* V5SiC2 (001) surface (I4/mcm, no. 140), top layer a half layer of Si, then 2 V: r²SCAN surface energy 3.03 J/m²
* Pt4Ni7 (01-2) surface (P-1, no. 2): r²SCAN surface energy 1.96 J/m²
* MoNb3TmS8 (001) surface (Cmcm, no. 63): r²SCAN surface energy 0.86 J/m²
* NbLuSr2O6 double perovskite (112) surface: r²SCAN surface energy 1.25 J/m²